{"compound": "Ga3Si5P2", "space_group": "Pmm2", "method": "r²SCAN", "cell volume V [Å³]": 411.0, "number of atoms in the cell": 20, "volume per atom [Å³]": 20.55}
{"compound": "RbK3Na2Sb2", "space_group": "P3m1", "method": "r²SCAN-L", "cell volume V [Å³]": 302.2, "number of formula units Z": 1}
{"compound": "Sc3Hf5N8", "space_group": "R-3m", "method": "r²SCAN", "cell volume V (hexagonal axes) [Å³]": 550.6, "number of atoms in the cell": 48, "volume per atom [Å³]": 11.47}
{"compound": "InAl3N2As2", "space_group": "Cm", "method": "GGA-PBEsol", "cell volume V [Å³]": 270.4, "number of formula units Z": 2}
{"compound": "AlN", "space_group": "F-43m", "method": "GGA-PBE", "cell volume V (8 atoms) [Å³]": 85.37}
{"compound": "UGe3", "space_group": "Pm-3m", "method": "GGA-PBEsol", "cell volume V (4 atoms) [Å³]": 71.08}
{"compound": "ZrTiWSi6", "space_group": "P2", "method": "LAK", "cell volume V (Z = 1) [Å³]": 132.7}
{"compound": "BiTeI", "space_group": "C2/m", "method": "r²SCAN+rVV10", "cell volume V (12 atoms) [Å³]": 448.1, "volume per atom [Å³]": 37.34}
{"compound": "SnSe2", "space_group": "Fd-3m", "method": "PBE+D3", "cell volume V [Å³]": 1326, "number of atoms in the cell": 48}
{"compound": "TiTa2Mo", "space_group": "P4/mmm", "method": "LAK", "cell volume V (Z = 1) [Å³]": 71.99}
{"compound": "SnSeO5", "space_group": "C2/c", "method": "CHGNet 0.3.0 (machine-learned potential)", "cell volume V (28 atoms) [Å³]": 421.9}
{"compound": "CdZnTe2", "space_group": "P-4m2", "method": "r²SCAN", "cell volume V [Å³]": 126.1, "number of formula units Z": 1}
{"compound": "LuBiO4", "space_group": "P2_1/c", "method": "HSE", "cell volume V [Å³]": 314.9, "number of formula units Z": 4}
{"compound": "InGa3Al2N6", "space_group": "Cm", "method": "GGA-PBEsol", "cell volume V [Å³]": 280.5, "number of atoms in the cell": 24}
{"compound": "YAu3P2", "space_group": "C2/m", "method": "r²SCAN+rVV10", "cell volume V [Å³]": 548.6, "number of atoms in the cell": 24, "volume per atom [Å³]": 22.86}
{"compound": "Y6NiSiGe", "space_group": "P-6", "method": "optB86b-vdW", "cell volume V (9 atoms) [Å³]": 217.8}
{"compound": "ordered Sn0.2Si0.8", "space_group": "I-4m2", "method": "GGA-PBEsol", "cell volume V (20 atoms) [Å³]": 451.2}
{"compound": "Ag2HgSnSTe3", "space_group": "Cm", "method": "r²SCANh", "cell volume V [Å³]": 499.2, "number of formula units Z": 2, "volume per atom [Å³]": 31.20}
{"compound": "CoPt2Cu", "space_group": "R-3m", "method": "EAM (force field)", "cell volume V (hexagonal axes, Z = 3) [Å³]": 154.5}
{"compound": "K2SrC2O6", "space_group": "R-3m", "method": "GGA-PBEsol", "cell volume V (hexagonal axes) [Å³]": 489.4, "number of formula units Z": 3, "volume per atom [Å³]": 14.83}
{"compound": "Ni3Cu2Ga", "space_group": "P2/m", "method": "HSEsol", "cell volume V [Å³]": 65.78, "number of formula units Z": 1}
{"compound": "Sc4GaN5", "space_group": "R-3m", "method": "MACE-MPA-0 (machine-learned potential)", "cell volume V (hexagonal axes) [Å³]": 333.1, "number of formula units Z": 3}
{"compound": "ZrCoBi", "space_group": "F-43m", "method": "GGA-PBEsol", "cell volume V [Å³]": 231.5, "number of atoms in the cell": 12}
{"compound": "Mn4AlW2SiO12", "space_group": "P-1", "method": "r²SCAN+U", "cell volume V (Z = 1) [Å³]": 200.6}
{"compound": "TlMgZnBO3Br2", "space_group": "R3", "method": "PBE0", "cell volume V (hexagonal axes, 27 atoms) [Å³]": 636.2}
{"compound": "In3V3N8", "space_group": "Pm", "method": "PET-OMAD-S (machine-learned potential)", "cell volume V [Å³]": 202.8, "number of formula units Z": 1, "volume per atom [Å³]": 14.49}
{"compound": "Ti2MnFe", "space_group": "Pm-3m", "method": "GGA-PBEsol", "cell volume V (Z = 4) [Å³]": 200.6}
{"compound": "Mo12Ga2AlSi", "space_group": "Pmmm", "method": "r²SCAN", "cell volume V (Z = 1) [Å³]": 239.2, "volume per atom [Å³]": 14.95}
{"compound": "SrCuAgTe2", "space_group": "I-4m2", "method": "GGA-PBEsol", "cell volume V (10 atoms) [Å³]": 250.0, "volume per atom [Å³]": 25.00}
{"compound": "MgZnO2", "space_group": "Pmc21", "method": "GGA-PBEsol", "cell volume V [Å³]": 94.63, "number of formula units Z": 2, "volume per atom [Å³]": 11.83}
{"compound": "InB2N3", "space_group": "P6_3/m", "method": "optB88-vdW", "cell volume V [Å³]": 135.3, "number of atoms in the cell": 12, "volume per atom [Å³]": 11.28}
{"compound": "Sr3La2Al2O7(O2)2", "space_group": "C2/c", "method": "r²SCAN", "cell volume V (Z = 4) [Å³]": 933.8}